HSEsol gives NiPtSn2 (space group P-3m1) (on the lattice of NiPtBi2) a lowest Γ-point phonon frequency excluding acoustic modes (imaginary reported as negative) of 95.09 cm-1.
r2SCAN+rVV10 shifted to the HSE06 gap predicts that Rb3S4V (space group Pnma, no. 62) has a refractive index n_a at 589 nm of 2.29, a refractive index at 589 nm for light polarized along b of 2.33 and a refractive index along the c axis at 589 nm of 2.29.
r2SCAN meta-GGA predicts that CdF6RbRh (space group Imma, no. 74) has a first-neighbor distance r(Rh–F) of 1.97 Å, a first-neighbor distance r(Cd–F) of 2.18 Å and a first-neighbor distance r(Rb–F) of 2.99 Å.
r2SCAN+rVV10 with HSE06 band edges gives cubic TiW(110) [bcc (110)]/orthorhombic CaTiO3(001) (remark: this method failed a lab check: a barrier's change between two metals on one substrate) a Schottky barrier Φ_n of 0.21 eV and a Schottky barrier Φ_p of 3.71 eV.
r2SCAN+U gives a (10-10)-oriented MnO9Sn2Sr3 surface (space group P-3m1, no. 164) (outermost layer a half layer of O, subsurface SrSnO, 2 O and SrSnO, from the bulk band edges) a VBM depth below vacuum of 6.94 eV.
r2SCAN with HSE06 band edges gives Ga on Ge's site in Ag2GeO3 (space group P212121) (remark: further charges may be stable) a (-/0) thermodynamic transition level above the valence band edge of 0.59 eV and a (-/0) thermodynamic transition level below the conduction band edge of 0.72 eV.
r2SCAN meta-GGA gives Ga2Pt8V (space group C2/m, no. 12) a net magnetization of 0.00 Bohr magnetons per atom.
DFT (PBEsol) gives PdSe2 (space group Pa-3, no. 205) ((001) in-plane biaxial strain of +0.75%) (remark: doubtful: the k-mesh, or the interpolation on it, may be too coarse) a shortest center-to-vertex distance in the Se coordination polyhedron of 2.449 Å.